At the PBEsol+DMFT level, AlPd2Mn2Ti2Ge (No. 115) shows an electronic heat capacity coefficient γ of 20.136 mJ/(mol K²).
According to r²SCAN, Pt4Pd2Nb (No. 12) has an energy above hull of 58 meV/atom, a cohesive energy of 5.74 eV/atom, a states at Fermi level of 0.77 per eV per atom, an unenhanced Sommerfeld coefficient of 12.67 mJ/(mol K²), a density of 16.79 g/cm³ and a formation energy with spin-orbit coupling of -0.390 eV/atom.
At the r2SCAN+U+rVV10 level, Fe3SrCl12 (No. 161) shows an energy above hull of 121 meV/atom, a states at Fermi level of 0.57 per eV per atom, an unenhanced Sommerfeld coefficient of 21.6 mJ/(mol K²) and a density of 2.22 g/cm³.
At the r2SCAN+rVV10 level, amorphous B56Al18Mg18Si8 oxide (remark: a learned potential made the glass) shows a vibrational entropy at 300 K of 1.59 k_B per atom and a zero-point energy of 112 meV/atom.